First-principles data

VOF3 [P21/c, no. 14] | r2SCAN+rVV10 | Vzz(V): -4.92 ×10²¹ V/m² | (Vxx − Vyy)/Vzz at the V site: 0.66 | magnitude of the V quadrupole coupling constant: 6.18 MHz | maximum vanadium nuclear quadrupole resonance (NQR) frequency: 1.26 MHz | Vzz(O): -2.42 ×10²¹ V/m² | (Vxx − Vyy)/Vzz at the O site: 0.37
BaCa2SbP [P4mm, no. 99], temp. 300 K | r2SCAN+rVV10 | cubic anharmonicity of the forces at classical thermal amplitudes as a percentage of the harmonic term: 20 | percentage share of four-phonon interactions in the scattering of heat-conducting phonons: 13 | percentage contribution of tunneling to thermal conductivity: 3
MgIn2Se4 [R-3m, no. 166], temp. 600 K | r2SCAN+rVV10 | median group speed of heat-carrying modes in the direction of poorest heat conduction: 1.3 km s⁻¹ | median heat-carrier lifetime in the least thermally conductive direction: 36 ps
Cs2Ag2HfSe4 [C222, no. 21] | r²SCAN | conduction-band effective mass: 0.35 m₀
GdCoSi2 [Cmcm, no. 63], (0 1 0) surface, top layer Si, then Gd | r²SCAN | outward relaxation of surface Si atoms relative to the slab center: -0.29 Å
a-HfO2, interstitial copper atom | HSE06 (remark: this method missed its lab check; a learned potential made the glass; often inside a band) | site-to-site standard deviation of the vertical transition level (+2 → +3) relative to the valence band maximum: 0.15 eV
SrZn3Al [I4mm, no. 107] | r²SCAN | stiffness coefficient c11: 105 GPa | stiffness coefficient c12: 15.4 GPa | stiffness coefficient c13: 44.9 GPa | stiffness coefficient c33: 81.3 GPa | stiffness coefficient c44: 29.1 GPa | stiffness coefficient c66: 23.7 GPa
KMgAsO4 [P21] | r²SCAN | magnetization M: 0.00 μB per atom
HfSnS3 [Pnma, no. 62], antisite sulfur on the tin sublattice, in the growth regime where the defect forms most readily | r2SCAN+rVV10 with HSE06 band edges (remark: further charges may be stable) | formation energy at the VBM for charge state +2: 1.75 eV | formation energy at the VBM for charge state +1: 1.98 eV | formation energy at the VBM for charge state 0: 2.18 eV
Cs2P3Se6 [P21/c, no. 14] | HSE06 | calculated direct band gap: 2.27 eV | calculated band gap including spin-orbit coupling: 2.18 eV
FeZr2S4 [Cm], at 300 K | r²SCAN | frequency at 50% cumulative lattice thermal conductivity for 100 nm grains: 70 cm^-1 | frequency at 90% cumulative lattice thermal conductivity for 100 nm grains: 120 cm^-1
YMnO4 [I41/amd] | r2SCAN+U | average manganese spin moment with its induced spin polarisation included: 2 μ_B
B13C2 [R-3m, no. 166], temp. 300 K | r²SCAN | phonon frequency below which 50% of the heat is carried: 173 cm^-1 | phonon frequency below which 90% of the heat is carried: 334 cm^-1
Na3SbO3 [I-43m, no. 217], chlorine substitutional on oxygen | r2SCAN with HSE06 band edges | no. of unpaired electrons for defect charge +1: 0.00 | no. of unpaired electrons for defect charge 0: 1 | no. of unpaired electrons for defect charge -1: 0.00
TlInS2-III [P63/mmc, no. 194] | r2SCAN with spin–orbit coupling (remark: The undoped crystal's own electrons and holes change the coefficient by 10 μV/K or more up to 10¹⁸ per cm³ at 600 K and up to 10¹⁹ at 900 K, and the second set's often at heavier doping and lower temperature too. Those values hang on the gap, and on giving electrons and holes the same relaxation time. r2SCAN usually makes a gap too narrow. HSE06 gives these bands a gap of 0.82 eV) | intrinsic σ/τ along the a axis at room temperature: 5.7e-05 ×10¹⁸ per Ω m s | intrinsic σ/τ along the a axis at 600 K: 0.027 ×10¹⁸ per Ω m s | intrinsic σ/τ along the a axis at 900 K: 0.27 ×10¹⁸ per Ω m s | intrinsic electrical conductivity in the c direction divided by the relaxation time at room temperature: 0.00015 ×10¹⁸ per Ω m s | intrinsic electrical conductivity in the c direction divided by the relaxation time at 600 K: 0.058 ×10¹⁸ per Ω m s | intrinsic electrical conductivity in the c direction divided by the relaxation time at 900 K: 0.49 ×10¹⁸ per Ω m s
LiGdCl4 [I41/a, no. 88] | r2SCAN+rVV10 | ΔHf: -2.49 eV atom⁻¹
BaCaTe2 [C2/m] | HSE06 | calculated E_gap: 2.19 eV
Ba2SiO2S2 [P21/m, no. 11], chlorine substitutional on sulfur (5-fold site), 1-in-8 replacement | LDA | net spin magnetisation per cell: 0.999 μ_B | largest on-site spin moment: 0.187 μ_B
MnGeF6 [R-3, no. 148] | r2SCAN+U | average manganese spin moment with its induced spin polarisation included: 5 μ_B
RbIF6 [R-3, no. 148] | HSE06+BSE | EB of the lowest-lying direct exciton: 2.199 eV | spectral position of the lowest-energy bright exciton: 2.860 eV | refractive index at λ = 589 nm from the Bethe–Salpeter equation: 1.772
TlAgPuCl5 [C2/c, no. 15] | r2SCAN+rVV10 | magnetization M: 0.62 μB per atom
Y4Zn2Ge2AsN7 [Cm, no. 8], close dopant pair | HSE06 | unit cell dimension a: 10.94 Å | cell length b: 14.23 Å | lattice parameter c: 8.644 Å | minimum As–As separation: 3.459 Å
Sc4C2S [Cmcm, no. 63] | r²SCAN | shortest Sc–C bond length: 2.27 Å | shortest Sc–S bond length: 2.59 Å
Hf2ZnCd [P4/mmm, no. 123] | HSE06 (remark: doubtful: the average over energy may be far from the value at the Fermi level itself, and can even change the other way) | DOS within ~0.2 eV of EF: 0.605 states/eV per atom